First-principles data

| formula | space group | functional | result |
|---|---|---|---|
| Rb2NaLuCl6 | Fm-3m | r²SCAN+rVV10 | highest Cl NQR frequency 3.41 MHz |
| Sr2GaTiO6 | Fm-3m | r²SCAN | highest O NQR frequency 0.314 MHz |